Computed values

With PBE, we obtain for cubic Y2FeAlO6 (Fm-3m) a unit cell volume of 413.0 Å³, a number of formula units Z of 4 and a volume per atom of 10.33 Å³. With r²SCAN, we obtain for orthorhombic Ce2Pt7Si4 (Pnma) a unit cell volume of 898.0 Å³ and a number of formula units Z of 4.